Calculated properties

Cs$_2$AgP (Cmcm, No. 63) by DFT (PBE) → unit cell volume 579.7 Å³, number of formula units Z 4
Zr5Co2Ni (I4/mcm) by DFT (r2SCAN) → volume of the conventional unit cell 575.4 Å³, number of formula units Z 4, volume per atom 17.98 Å³
LiCuF4 (P-3) by DFT (r2SCAN) → unit cell volume 181.8 Å³, number of atoms in the cell 18
FePd$_4$Au (Pmmm, No. 47) by HISS → volume of the unit cell (Z = 1) 92.11 Å³
Li$_2$Nb$_2$Se$_3$S (P3m1, No. 156) by DFT (PBEsol) → unit cell volume (8 atoms) 136.5 Å³, volume per atom 17.06 Å³
CuAl5 (P2/m) by MACE-MPA-0 (machine-learned potential) → conventional cell volume (6 atoms) 93.26 Å³, volume per atom 15.54 Å³
Rh$_2$ZnNiBi$_8$ (I4/mmm, No. 139) by PET-OMat-S (machine-learned potential) → cell volume 629.9 Å³, number of formula units Z 2
Al$_4$As$_3$Sb (I2$_1$2$_1$2$_1$, No. 24) by hybrid DFT (HSE06) → volume of the unit cell (32 atoms) 779.0 Å³, volume per atom 24.34 Å³
LaO$_2$ (Immm, No. 71) by DFT (r2SCAN) → unit cell volume 197.4 Å³, number of atoms in the cell 12, volume per atom 16.45 Å³
Sr$_2$MgRhO$_6$ (R$\bar{3}$, No. 148) by DFT (r2SCAN) → unit-cell volume (hexagonal axes, 30 atoms) 362.6 Å³, volume per atom 12.09 Å³
K$_3$Ge (P1, No. 1) by DFT (r2SCAN) → volume of the unit cell 935.0 Å³, number of atoms in the cell 16
SrZnO$_2$ (Pnma, No. 62) by r2SCAN+D3(BJ) → cell volume 217.0 Å³, number of atoms in the cell 16, volume per atom 13.56 Å³
Fe3Ni2 (P4/mmm) by EAM (force field) → conventional cell volume 105.7 Å³, number of atoms in the cell 10, volume per atom 10.57 Å³
Be$_4$GeAs$_4$ (P$\bar{4}$3m, No. 215) by DFT (r2SCAN) → unit-cell volume 154.7 Å³, number of atoms in the cell 9
Ga$_2$Al$_3$Sb$_5$ (Imm2, No. 44) by r2SCAN+rVV10 → unit cell volume 577.6 Å³, number of atoms in the cell 20
RaRhAl4 (P4/nbm) by DFT (r2SCAN) → unit-cell volume (12 atoms) 295.1 Å³, volume per atom 24.59 Å³
Hf$_2$TiNi (P4mm, No. 99) by MACE-MPA-0 (machine-learned potential) → volume of the conventional unit cell 70.89 Å³, number of atoms in the cell 4, volume per atom 17.72 Å³
SiGe2C5 (I-42m) by GFN1-xTB (tight binding) → conventional cell volume 161.0 Å³, number of atoms in the cell 16
HfAs$_2$ (Pnma, No. 62) by MACE-MPA-0 (machine-learned potential) → conventional cell volume (Z = 4) 226.0 Å³, volume per atom 18.83 Å³
AuSbO4 (I-4) by PET-MAD-S 1.6 (machine-learned potential) → unit cell volume 181.1 Å³, number of atoms in the cell 12
TiRhPtCu (Pmmm, No. 47) by SG4 → conventional cell volume 54.36 Å³, number of atoms in the cell 4
TaW$_2$N$_3$ (R32, No. 155) by TPSS → cell volume V (hexagonal axes) 189.7 Å³, number of formula units Z 3, volume per atom 10.54 Å³
In$_4$NAs$_3$ (Cmmm, No. 65) by DFT (PBE) → cell volume 337.7 Å³, number of formula units Z 2
CoAgNi (P3m1, No. 156) by rSCAN (remark: doubtful) → unit cell volume 39.10 Å³, number of formula units Z 1